First-principles data

Task: estimate the r²SCAN result for ScAsO3 (space group No. 160).
Answer: electron band mass 1.15 m_0

Task: estimate the r2SCAN+rVV10 result for KCeSe4 (space group No. 125).
Answer: maximum spin moment within an atomic sphere 0.95 Bohr magnetons

Task: estimate the r2SCAN+U result for MgMnF6 (space group P-31c).
Answer: main component Vzz of the EFG tensor at Mg -0.47 ×10²¹ V/m², asymmetry parameter of the electric field gradient at Mg 0.00, magnitude of e²qQ/h at the Mg site 2.26 MHz, Mg NQR frequency ν_NQR (highest line) 0.677 MHz, main component Vzz of the EFG tensor at Mn -0.25 ×10²¹ V/m² and asymmetry parameter of the electric field gradient at Mn 0.00

Task: estimate the HSE result for B1 SrO.
Answer: theoretical minimum vertical gap between the valence and conduction bands 4.87 eV and theoretical Eg (with SOC) 4.77 eV
Measurements on it find a smallest direct gap of 5.79 eV (NaCl type, single crystal, 2 K, direct gap at X point) and a band gap of 5.7 eV.

Q: What does HSE give for ordered Bi2Te1.5Se1.5 (space group No. 160)?
A: The theoretical minimum vertical gap between the valence and conduction bands is 0.63 eV, the theoretical Eg (with SOC) is 0.16 eV and the theoretical Eg^dir (with SOC) is 0.16 eV.

Task: estimate the G0W0@r2SCAN (with r2SCAN's spin-orbit coupling added) result for CsTiBO4 (space group No. 216).
Answer: minimum vertical band gap from one-shot GW with spin-orbit coupling 6.73 eV and theoretical minimum direct gap minus fundamental gap from G0W0 with spin-orbit coupling 0.11 eV

Task: estimate the r2SCAN shifted to the HSE06 gap result for CaB2S4 (space group R-3).
Answer: refractive index in the long-wavelength limit 2.17, ε∞ 4.72, real part of the complex refractive index at 589 nm 2.27, birefringence Δn at long wavelengths 0.381, refractive-index anisotropy at 589 nm 0.444 and reciprocal dispersive power 15

Q: What does r²SCAN give for Ta2RuPt (space group No. 123)?
A: The magnitude of e²qQ/h at the Ru site is 8.86 MHz and the Ru NQR frequency ν_NQR (highest line) is 2.66 MHz.